Computed values

compound & symmetry & case & method & remark & result \\
\hline
BeZn3Se4 & I-42m, no. 121 & - & PBEsol & - & frequency of the lowest Γ-point optical mode (negative values denote imaginary frequencies) 75.82 cm⁻¹ \\
Ag2ZrF6 & P-31m & - & HSE06 & - & frequency of the lowest Γ-point optical mode (negative values denote imaginary frequencies) 31.12 cm⁻¹ \\
CsSnGaF6 & P1, no. 1 & uniaxially strained by -3.6% along [001] & CAM-B3LYP & doubtful: this method may have relaxed the cell to another structure than the given one & frequency of the lowest Γ-point optical mode (negative values denote imaginary frequencies) 21.17 cm⁻¹ \\
Sb2Ga2AlN5 & R3m, no. 160 & - & PET-OMat-S (machine-learned potential) & - & frequency of the lowest Γ-point optical mode (negative values denote imaginary frequencies) 15.92 cm⁻¹ \\
FeCo2Pd & P3m1, no. 156 & - & EAM (force field) & - & frequency of the lowest Γ-point optical mode (negative values denote imaginary frequencies) 73.14 cm⁻¹ \\
LuIrAl & P-62m, no. 189 & biaxial ε∥ = -3.6%, (0001) plane & r²SCAN & - & frequency of the lowest Γ-point optical mode (negative values denote imaginary frequencies) 74.01 cm⁻¹ \\
CrFe2Pd2 & I4/mmm & at 1.5 GPa & PBEsol & doubtful & frequency of the lowest Γ-point optical mode (negative values denote imaginary frequencies) 102.4 cm⁻¹ \\
BeS & P-3m1, no. 164 & using the BeSe cell parameters & SevenNet-l3i5+D3(BJ) (machine-learned potential) & - & frequency of the lowest Γ-point optical mode (negative values denote imaginary frequencies) 158.0 cm⁻¹ \\
tetrataenite (NiFe) & - & uniaxially strained by -3% along [100] & HSE06 & - & frequency of the lowest Γ-point optical mode (negative values denote imaginary frequencies) 217.6 cm⁻¹ \\
calcium ferrite-type SrIn2O4 & - & - & PBEsol & - & frequency of the lowest Γ-point optical mode (negative values denote imaginary frequencies) 68.94 cm⁻¹; ε∞ (isotropic average) 4.681; direction-averaged n(0) 2.163 \\
Fe4Ni5 & I4/mmm, no. 139 & - & r²SCAN & - & frequency of the lowest Γ-point optical mode (negative values denote imaginary frequencies) 81.29 cm⁻¹ \\
Ta2NbTiN4 & Pmm2, no. 25 & - & PET-OMat-S (machine-learned potential) & - & frequency of the lowest Γ-point optical mode (negative values denote imaginary frequencies) 179.5 cm⁻¹ \\
Ni2GaSb & P-6m2, no. 187 & - & PBEsol & - & frequency of the lowest Γ-point optical mode (negative values denote imaginary frequencies) 150.7 cm⁻¹; basal-plane ρe-ph at room temperature 6.765 μΩ-cm; ρph(300 K) along c 17.29 μΩ-cm; total EPC strength λ 0.323; electronic mean free path at room temperature 10.52 nm \\
Pt4S2Se5Te & P3m1, no. 156 & biaxial ε∥ = +1.5%, (0001) plane & rVV10 & - & frequency of the lowest Γ-point optical mode (negative values denote imaginary frequencies) 24.27 cm⁻¹ \\
AgAuAl2O4 & P-6m2 & - & PET-OMat-S (machine-learned potential) & - & frequency of the lowest Γ-point optical mode (negative values denote imaginary frequencies) 59.12 cm⁻¹; κl,avg (300 K) 31.00 W m⁻¹ K⁻¹; lattice contribution to the thermal conductivity normal to the c axis at room temperature 34.39 W m⁻¹ K⁻¹; c-axis phonon thermal conductivity κph at room temperature 24.23 W m⁻¹ K⁻¹; isotropic average of the lattice thermal conductivity tensor at room temperature in the absence of isotopic disorder 31.21 W m⁻¹ K⁻¹ \\
AsVO4 & I4_1/amd, no. 141 & - & PBEsol & - & frequency of the lowest Γ-point optical mode (negative values denote imaginary frequencies) -227.1 cm⁻¹; ε∞ (isotropic average) 8.258; direction-averaged n(0) 2.874 \\